First-principles data

formula	theory	VBO (CaTe relative to BaTiO<sub>3</sub>) [eV]	CBO (CaTe relative to BaTiO<sub>3</sub>) [eV]
cubic CaTe(100)/tetragonal BaTiO<sub>3</sub>(100) heterointerface	r²SCAN+rVV10 with HSE06 band edges	3.14	1.88